DFT results

AgMnMo2O8 (P2/c, No. 13) / r2SCAN (remark: another spin order may be lower) / net moment: 4.00 μB/formula unit
BaAgTiRuO6 (P4mm, No. 99) / r2SCAN / net moment: 0.00 μB/formula unit
V4NiAs (P4/mcc, No. 124) / PBE / net moment: 0.00 μB/formula unit
CsVN2 (Immm, No. 71) / r2SCAN / net moment: 0.00 μB/formula unit
Rh5Co (P4/mmm, No. 123) / AM05 / net moment: 0.00 μB/formula unit
Mg2Nb11Sb3 (Pmm2, No. 25) / r2SCAN+rVV10 / net moment: 0.00 μB/formula unit
wolframite-type MnMoO4 (P2/c) / PBEsol+U (remark: other calculations of this phase find no net moment) / net moment: 5.00 μB/formula unit
Cs2HfI4Br2 (Imm2, No. 44) / r2SCAN+rVV10 / net moment: 0.00 μB/formula unit
Ti2Ga2Al5 (I4/mmm) / r2SCAN / net moment: 0.00 μB/formula unit
V2Be5B4 (Fmmm, No. 69) / PBEsol / net moment: 0.00 μB/formula unit
FeVCl6 (C2/c) / r2SCAN+U+rVV10 / net moment: 0.00 μB/formula unit
Cs2NaCrBr6 (P-3m1, No. 164) / r2SCAN+U+rVV10 / net moment: 0.00 μB/formula unit